We ran r²SCAN on the MgCoAl₄ (001) surface (space group Pmma) and found that its H adsorption energy (r2SCAN) is -0.34 eV.
We ran r²SCAN on the YThPd₂ (001) surface (space group Amm2) and found that its H adsorption energy (r2SCAN) is -0.673 eV, its adsorption energy of CO calculated with the r²SCAN functional is -1.70 eV and its r2SCAN adsorption energy of H relative to that of CO is 1.03 eV.
When the Zr₃Ge₂ (211) surface (space group P4/mbm) is calculated with r²SCAN, the H adsorption energy (r2SCAN) is -1.33 eV.
When the Ta₁₂Au₆N₅ (001) surface (space group C2/m) (slab: large) is calculated with r²SCAN, the H adsorption energy (r2SCAN) is -0.05 eV.